Simulation summary

| formula | space group | system | theory | free-carrier plasma frequency ωp [eV] |
|---|---|---|---|---|
| CsRh2Si2 | I4/mmm, #139 | - | r²SCAN+rVV10, from the optical spectrum | 3.20 |
| Sr2In | P63/mmc | - | r²SCAN, from the optical spectrum | 2.14 |
| Li2Y3O5 | C2/m, #12 | wavelength: 633, thickness: 200 | PBEsol, from the optical spectrum | 3.15 |
| Li3In4Ge4 | P-43m, #215 | - | r²SCAN, from the optical spectrum | 3.81 |
| Sc2SbO2 | I4/mmm, #139 | - | r²SCAN+rVV10, from the optical spectrum | 5.30 |
| SrCaInN | Cmcm | - | r²SCAN+rVV10, from the optical spectrum | 2.56 |
| YTaB4 | P6/mmm, #191 | - | r²SCAN, from the optical spectrum | 4.63 |
| NaY4Se5 | R-3m | - | r²SCAN+rVV10, from the optical spectrum | 3.95 |
| Mg2HgGa | Fm-3m, #225 | wavelength: 800, thickness: 10 | PBEsol, from the optical spectrum | 9.92 |
| LuSe3 | Cmcm, #63 | - | r²SCAN+rVV10, from the optical spectrum | 6.79 |
| CuCdSb | F-43m, #216 | - | r²SCAN, from the optical spectrum | 4.98 |
| KBaAu2 | Fm-3m | wavelength: 633, thickness: 10 | PBEsol, from the optical spectrum | 3.98 |
| LuNi2In7 | I4/mmm, #139 | - | r²SCAN, from the optical spectrum | 5.15 |
| PtSbS | Pmn21 | - | r²SCAN, from the optical spectrum | 4.02 |
| NaMo2S4 | C2/m, #12 | wavelength: 633, thickness: 10 | PBEsol, from the optical spectrum | 1.82 |
| PdAl2 | Fm-3m, #225 | - | r²SCAN, from the optical spectrum | 8.53 |